First-principles data

| Compound | Symmetry | Theory | Result |
|---|---|---|---|
| MoN2RuTi2 | Imm2 | HISS | volume of the unit cell 135.3 Å³; number of atoms in the cell 12 |
| AsTe | I4/mmm | r2SCAN meta-GGA | volume of the unit cell (8 atoms) 219.9 Å³; volume per atom 27.49 Å³ |
| InNb2Pd | Pmma | r2SCAN meta-GGA | volume of the unit cell 142.2 Å³; number of formula units Z 2 |
| CuAuSn | P42/mmc | HISS+SOC | volume of the unit cell (Z = 2) 114.7 Å³; volume per atom 19.12 Å³ |
| Rb3FeO3 | C2/m | r2SCAN+rVV10 | volume of the unit cell (Z = 4) 547.1 Å³; volume per atom 19.54 Å³ |
| NiRu5 | P-6m2 | MACE-MPA-0 (machine-learned potential) | volume of the unit cell (6 atoms) 80.85 Å³; volume per atom 13.48 Å³ |
| tetragonal FeTe | P4/nmm | r2SCAN meta-GGA | volume of the unit cell (Z = 2) 106.8 Å³ |
| SiTe2 | I-42d | r2SCAN meta-GGA | volume of the unit cell 3308 Å³; number of formula units Z 16; volume per atom 68.92 Å³ |
| S2SeTe3Zn6 | P31m | Stillinger-Weber (force field) | volume of the unit cell 296.4 Å³; number of atoms in the cell 12 |
| TaNb2Se6 | C2/m | r2SCAN+rVV10 | volume of the unit cell 399.4 Å³; number of formula units Z 2 |
| delafossite PdCoO2 | R-3m | MACE-MPA-0 (machine-learned potential) | volume of the unit cell (hexagonal axes) 131.9 Å³; number of atoms in the cell 12 |
| LaMnO4 | I41/amd | r2SCAN+U | volume of the unit cell 358.1 Å³; number of formula units Z 4 |
| GeSe2Sn | R3m | HSE06 hybrid DFT | volume of the unit cell (hexagonal axes) 307.6 Å³; number of atoms in the cell 12 |
| BaBiLi | Pnma | DFT (PBE) | volume of the unit cell 392.5 Å³; number of atoms in the cell 12 |
| FeGaO6Y2 | P21/c | r2SCAN+U | volume of the unit cell (20 atoms) 223.2 Å³ |
| Fe2Ni2Pt3 | I4mm | PET-OMat-S (machine-learned potential) | volume of the unit cell 186.2 Å³; number of atoms in the cell 14; volume per atom 13.30 Å³ |
| GePd2 | P63/mmc | DFT-LDA | volume of the unit cell (6 atoms) 85.77 Å³ |
| RhW | P-6m2 | SCAN | volume of the unit cell 28.73 Å³; number of atoms in the cell 2 |
| NSc3 | R-3c | SevenNet-0 (machine-learned potential) | volume of the unit cell (hexagonal axes, Z = 6) 443.8 Å³ |
| TiMo3S6Te2 | P3m1 | HSE06+D3(BJ) | volume of the unit cell 220.0 Å³; number of atoms in the cell 12 |
| Fr2MgTe2 | Ibam | PET-MAD-S 1.6 (machine-learned potential) | volume of the unit cell (Z = 4) 929.3 Å³ |
| BiClO2Pb | Cmcm | DFT (PBE) | volume of the unit cell 418.8 Å³; number of formula units Z 4 |
| CdMgO6Sn2 | R3 | r2SCAN meta-GGA | volume of the unit cell (hexagonal axes) 363.6 Å³; number of formula units Z 3 |
| Bi2Tl | P6/mmm | DFT (PBE) | volume of the unit cell 97.87 Å³; number of atoms in the cell 3 |
| LiLu5S8 | P-1 | r2SCAN meta-GGA | volume of the unit cell (Z = 1) 318.1 Å³ |
| Cu10Sb3 | P63/m | r2SCAN meta-GGA | volume of the unit cell (Z = 2) 369.5 Å³; volume per atom 14.21 Å³ |
| BiO6ScSr2 | Fm-3m | DFT (PBEsol) | volume of the unit cell 557.3 Å³; number of atoms in the cell 40; volume per atom 13.93 Å³ |
| In7O32OsV8 | C2/m | r2SCAN meta-GGA | volume of the unit cell 1286 Å³; number of atoms in the cell 96 |
| CdCl2-type Cl2Ni | - | DFT-LDA | volume of the unit cell (hexagonal axes, 9 atoms) 162.7 Å³ |
| Fr3HI2 | P-3m1 | HSE06 hybrid DFT | volume of the unit cell 321.1 Å³; number of atoms in the cell 6 |
| CuO | F-43m | DFT-LDA | volume of the unit cell 85.30 Å³; number of atoms in the cell 8; volume per atom 10.66 Å³ |
| AuBPt2Yb | P4mm | r2SCAN meta-GGA | volume of the unit cell (Z = 1) 80.85 Å³ |